First-principles data

Pd4Pt5Cu (P4/mmm)
functional: r²SCAN
ε<sub>1</sub> at 633 nm: -21
Im(ε) at 633 nm: 20